Simulation summary

Calculations on CaInSn2 [P4/mmm] with r²SCAN yield a real permittivity ε′ at 633 nm of -22 and an imaginary permittivity ε″ at 633 nm of 18.
Calculations on Sr2Rh2Zn3 [C2/m] with r²SCAN yield a real permittivity ε′ at 633 nm of -5.1 and an imaginary permittivity ε″ at 633 nm of 12.